1. Ca2Al2Sn2O9 (space group Pbcn): DFT-r2SCAN nearest neighbours (Al–O) 1.74 Å, nearest neighbours (Sn–O) 2.02 Å, nearest neighbours (Ca–O) 2.30 Å
2. Mn₂GeC (space group P6₃/mmc): DFT-r2SCAN nearest neighbours (Mn–C) 2.00 Å, nearest neighbours (Mn–Ge) 2.58 Å
3. GeV₄Se₄S₄ (space group F4̄3m): DFT-r2SCAN nearest neighbours (Ge–S) 2.38 Å, nearest neighbours (V–Se) 2.45 Å
4. Co₂RhSi₂ (space group P4/mbm): DFT-r2SCAN nearest neighbours (Co–Si) 2.32 Å, nearest neighbours (Rh–Si) 2.49 Å
5. Pb₂CuUSe₅ (space group Cmc2₁): r2SCAN+rVV10 nearest neighbours (Cu–Se) 2.40 Å, nearest neighbours (U–Se) 2.72 Å, nearest neighbours (Pb–Se) 2.87 Å
6. MoPd₁₂Ga₃ (space group P4/mmm): DFT-r2SCAN nearest neighbours (Pd–Ga) 2.66 Å, nearest neighbours (Mo–Pd) 2.72 Å, nearest neighbours (Pd–Pd) 2.72 Å
7. VWCr₂ (space group Fm3̄m): DFT-r2SCAN nearest neighbours (V–Cr) 2.58 Å, nearest neighbours (W–Cr) 2.58 Å
8. Ti₄VN₄ (space group I4/m): DFT-r2SCAN nearest neighbours (Ti–N) 2.02 Å, nearest neighbours (V–N) 2.10 Å
9. Zr₅Sn₃C (space group P6₃/mcm): DFT-r2SCAN nearest neighbours (Zr–C) 2.36 Å, nearest neighbours (Zr–Zr) 2.92 Å, nearest neighbours (Zr–Sn) 2.97 Å
10. FrTl5Cl6 (space group C2/m): r2SCAN+rVV10 nearest neighbours (Tl–Cl) 3.06 Å, nearest neighbours (Fr–Cl) 3.38 Å
11. rock salt PbTe: r2SCAN+rVV10 nearest neighbours (Pb–Te) 3.25 Å
12. Ba₂Mg₄Sn₃Bi (space group P4̄m2): DFT-r2SCAN nearest neighbours (Mg–Sn) 2.80 Å, nearest neighbours (Mg–Bi) 2.97 Å, nearest neighbours (Ba–Sn) 3.80 Å
13. Hf2Ni3Sn2 (space group R3m): DFT-r2SCAN nearest neighbours (Hf–Ni) 2.60 Å, nearest neighbours (Ni–Sn) 2.64 Å
14. Ti3FeAs2 (space group P-4m2): DFT-r2SCAN nearest neighbours (Ti–Fe) 2.57 Å, nearest neighbours (Ti–As) 2.59 Å
15. K₂IrCuH₆ (space group P3̄m1): DFT-r2SCAN nearest neighbours (Ir–H) 1.69 Å, nearest neighbours (Cu–H) 1.99 Å, nearest neighbours (K–H) 2.86 Å
16. Sr₂C₂At (space group C2/c): r2SCAN+rVV10 nearest neighbours (C–C) 1.28 Å, nearest neighbours (Sr–C) 2.60 Å, nearest neighbours (Sr–At) 3.49 Å